DFT results

DFT (r2SCAN) run on Sr2RhAl2 [R-3m] finished: EFG tensor eigenvalue Vzz for Sr = -0.99 ×10²¹ V/m², ηQ(Sr) = 0.00, magnitude of e²qQ/h at the Sr site = 7.30 MHz, Sr NQR frequency ν_NQR (highest line) = 1.22 MHz, EFG tensor eigenvalue Vzz for Rh = 4.27 ×10²¹ V/m², ηQ(Rh) = 0.00
DFT (r2SCAN) run on Mo2N [I41/amd] finished: EFG tensor eigenvalue Vzz for Mo = -4.81 ×10²¹ V/m², ηQ(Mo) = 0.17, magnitude of e²qQ/h at the Mo site = 2.56 MHz, Mo NQR frequency ν_NQR (highest line) = 0.763 MHz, EFG tensor eigenvalue Vzz for N = 0.99 ×10²¹ V/m², ηQ(N) = 0.00
r2SCAN+rVV10 run on C4HN7O3 [P21/c] finished: EFG tensor eigenvalue Vzz for H = 3.09 ×10²¹ V/m², ηQ(H) = 0.18, magnitude of e²qQ/h at the H site = 0.213 MHz, H NQR frequency ν_NQR (highest line) = 0.170 MHz
r2SCAN+rVV10 run on Cs4SeF2 [Cmcm] finished: EFG tensor eigenvalue Vzz for Se = -6.40 ×10²¹ V/m², ηQ(Se) = 0.00, EFG tensor eigenvalue Vzz for F = -0.70 ×10²¹ V/m², ηQ(F) = 0.96
DFT (r2SCAN) run on BiB2O4(OH) [P3_1] finished: EFG tensor eigenvalue Vzz for Bi = -32.5 ×10²¹ V/m², ηQ(Bi) = 0.50, magnitude of e²qQ/h at the Bi site = 331 MHz, Bi NQR frequency ν_NQR (highest line) = 54.1 MHz, EFG tensor eigenvalue Vzz for H = 3.65 ×10²¹ V/m², ηQ(H) = 0.09
DFT (r2SCAN) run on MgZr3Al [Cmcm] finished: EFG tensor eigenvalue Vzz for Mg = -1.43 ×10²¹ V/m², ηQ(Mg) = 0.94, magnitude of e²qQ/h at the Mg site = 6.86 MHz, Mg NQR frequency ν_NQR (highest line) = 1.83 MHz, EFG tensor eigenvalue Vzz for Al = 1.28 ×10²¹ V/m², ηQ(Al) = 0.77
r2SCAN+rVV10 run on CsTlPb2Cl6 [Amm2] finished: EFG tensor eigenvalue Vzz for Pb = 3.99 ×10²¹ V/m², ηQ(Pb) = 0.97
DFT (r2SCAN) run on Cs2Mo3O9(TeO3) [P6_3] finished: EFG tensor eigenvalue Vzz for Mo = 9.02 ×10²¹ V/m², ηQ(Mo) = 0.84, magnitude of e²qQ/h at the Mo site = 4.80 MHz, Mo NQR frequency ν_NQR (highest line) = 1.30 MHz, EFG tensor eigenvalue Vzz for Te = -48.4 ×10²¹ V/m², ηQ(Te) = 0.00
r2SCAN+rVV10 run on LiReCl6 [C2/m] finished: EFG tensor eigenvalue Vzz for Li = -0.06 ×10²¹ V/m², ηQ(Li) = 0.81, magnitude of e²qQ/h at the Li site = 0.058 MHz, Li NQR frequency ν_NQR (highest line) = 0.032 MHz, EFG tensor eigenvalue Vzz for Re = -22.1 ×10²¹ V/m², ηQ(Re) = 0.42
r2SCAN+rVV10 run on Cs2BaCd2S4 [C2/m] finished: EFG tensor eigenvalue Vzz for Cs = -1.04 ×10²¹ V/m², ηQ(Cs) = 0.92, magnitude of e²qQ/h at the Cs site = 0.087 MHz, Cs NQR frequency ν_NQR (highest line) = 0.017 MHz, EFG tensor eigenvalue Vzz for Ba = 13.0 ×10²¹ V/m², ηQ(Ba) = 0.09
r2SCAN+rVV10 run on C14H10AgN5O3S2 [P2/c] finished: EFG tensor eigenvalue Vzz for Ag = -19.9 ×10²¹ V/m², ηQ(Ag) = 0.62, EFG tensor eigenvalue Vzz for S = 17.6 ×10²¹ V/m², ηQ(S) = 0.80, magnitude of e²qQ/h at the S site = 29.6 MHz, S NQR frequency ν_NQR (highest line) = 16.3 MHz
DFT (r2SCAN) run on MgHg(SeO4)2 [C2/m] finished: EFG tensor eigenvalue Vzz for Mg = -0.98 ×10²¹ V/m², ηQ(Mg) = 0.35, magnitude of e²qQ/h at the Mg site = 4.72 MHz, Mg NQR frequency ν_NQR (highest line) = 1.38 MHz, EFG tensor eigenvalue Vzz for Se = 2.16 ×10²¹ V/m², ηQ(Se) = 0.52
r2SCAN+rVV10 run on Ge(IO3)4 [P-1] finished: EFG tensor eigenvalue Vzz for Ge = -2.76 ×10²¹ V/m², ηQ(Ge) = 0.14, magnitude of e²qQ/h at the Ge site = 13.1 MHz, Ge NQR frequency ν_NQR (highest line) = 2.17 MHz
r2SCAN+rVV10 run on K2Ce2SnSe6 [C2/m] finished: EFG tensor eigenvalue Vzz for K = -1.10 ×10²¹ V/m², ηQ(K) = 0.45, magnitude of e²qQ/h at the K site = 1.60 MHz, K NQR frequency ν_NQR (highest line) = 0.827 MHz, EFG tensor eigenvalue Vzz for Sn = -2.29 ×10²¹ V/m², ηQ(Sn) = 0.24
DFT (r2SCAN) run on LaCuGa4 [Cmcm] finished: EFG tensor eigenvalue Vzz for La = -4.23 ×10²¹ V/m², ηQ(La) = 0.78, magnitude of e²qQ/h at the La site = 21.1 MHz, La NQR frequency ν_NQR (highest line) = 4.22 MHz, EFG tensor eigenvalue Vzz for Cu = 0.50 ×10²¹ V/m², ηQ(Cu) = 0.39
r2SCAN+rVV10 run on K3Sc3HfSe8 [R-3m] finished: EFG tensor eigenvalue Vzz for K = -2.02 ×10²¹ V/m², ηQ(K) = 0.48, magnitude of e²qQ/h at the K site = 2.95 MHz, K NQR frequency ν_NQR (highest line) = 1.53 MHz, EFG tensor eigenvalue Vzz for Sc = -0.31 ×10²¹ V/m², ηQ(Sc) = 0.52